Calculations on hexagonal gold monosulfide (AuS) (No. 194) with DFT (LDA) yield an electronic density of states near the Fermi level (within about 0.2 eV) of 0.664 states/eV per atom and a mean Fermi speed of 4.901 10⁵ m/s.
With r2SCAN+rVV10 with HSE06 band edges, we obtain for interstitial Li in TeSe2 (R-3m) (in the growth that favours it most) an E_form (EF at midgap) of 0.15 eV.